DFT results

Task: estimate the GFN1-xTB (tight binding) result for RuCo2NiSi8 (P2/m).
Answer: conventional cell volume 174.7 Å³ and number of atoms in the cell 12

Task: estimate the vdW-DF2 result for GeSiO4 (C2221, no. 20).
Answer: conventional cell volume 343.5 Å³ and number of formula units Z 4

Task: estimate the r2SCAN+rVV10 result for CsTaS3 (P63mc).
Answer: conventional cell volume 274.9 Å³, number of formula units Z 2 and volume per atom 27.49 Å³

Task: estimate the BEEF-vdW result for CaZnGe (P63/mmc).
Answer: conventional cell volume (Z = 2) 135.8 Å³